Crystal	Space group	System	Theory	Result
C16H20O2P2	#14	-	r2SCAN+rVV10	electron effective mass 6.30 electron masses
Y2Te3 (yttrium(III) telluride)	#166	-	r2SCAN+rVV10	hole mass (in the ab plane) 1.5 m_e; hole mass (along c) 0.29 m_e
GaBF4	#62	free carriers (electrons)	r2SCAN+SOC	Seebeck coefficient at 900 K (doping 1e+18 per cm³) -693 μV/K; Seebeck coefficient at 900 K (doping 1e+19 per cm³) -495 μV/K; Seebeck coefficient at 900 K (doping 1e+20 per cm³) -300 μV/K; Seebeck coefficient at 900 K (doping 1e+21 per cm³) -129 μV/K
CaLa2In3Te6	C2/m	-	r2SCAN+rVV10	nearest neighbours (La–Te) 3.17 Å; nearest neighbours (Ca–Te) 3.20 Å; nearest neighbours (In–Te) 3.26 Å